DFT results

CuIrZr4 (Cmmm) by r2SCAN -> CIE 1976 lightness 82, a* (CIELAB colour) -1, color parameter b* 2, C*_ab 2
Zn2Y3Sr (P4/mmm) by HSE03+SOC -> density of states N(E) averaged over approximately E_F ± 0.2 eV 1.117 states/eV per atom
Ga2Pt3NiY2 (P3m1) by r2SCAN -> ε_2 at 3 eV excluding the intraband (Drude) term 8.7, ε_2 at 5 eV excluding the intraband (Drude) term 8.3
IrTi5 (P4/mmm) by HSEsol -> calculated band gap E_g 0.00 eV
GaInRh2(221) slab (Fm-3m) by r2SCAN -> E_vac − E_F 4.59 eV
LiCrHfSe4 (P2/m) by r2SCAN -> energy above the convex hull 5 meV atom⁻¹, cohesive energy 4.38 eV per atom, theoretical density 5.92 g/cc, DFT+SOC formation energy -1.298 eV per atom
C8H24InPSi2 (P-1) by r2SCAN+rVV10 -> mean atoms-in-molecules (AIM) basin volume for In 21.3 Å^3, mean atoms-in-molecules (AIM) basin volume for Si 5.3 Å^3, mean atoms-in-molecules (AIM) basin volume for C 14.2 Å^3, mean atoms-in-molecules (AIM) basin volume for P 30.9 Å^3, mean atoms-in-molecules (AIM) basin volume for H 7.2 Å^3
Al2Au4Sr3 (C2/m) by r2SCAN -> hyperbolic bandwidth 0.00 eV, average interband ε₂ between 800 and 2500 nm 38
Si0.3333O0.6667 glass, F in an interstitial position by HSE06 (remark: this method failed its lab check; a learned potential made the glass; HSE06 spreads holes too much in silica; the carrier often lies away from the defect) -> σ of ε(0/-1) − E_VBM over sites 0.44 eV
C20H20MnN2O8 (P-1) by r2SCAN+rVV10 -> in-plane hole effective mass 28 mₑ, valence-band density-of-states effective mass 12 mₑ, valence band effective density of states N_v at room temperature 9.9e+20 cm^-3, spacing between the uppermost valence band and the next one of like spin 0.18 eV, energy distance to the opposite-spin VBM 1.05 eV
Y6TeO12 (R-3) by r2SCAN -> elastic stiffness constant C11 251 GPa, elastic stiffness constant C12 118 GPa, elastic stiffness constant C13 95.6 GPa, elastic stiffness constant C33 266 GPa, elastic stiffness constant C44 81.5 GPa, elastic stiffness constant C14 -5.2 GPa
Mo(110) on top of MgTiO3(10−14) by r2SCAN+rVV10 with HSE06 band edges -> n-type Schottky barrier 0.90 eV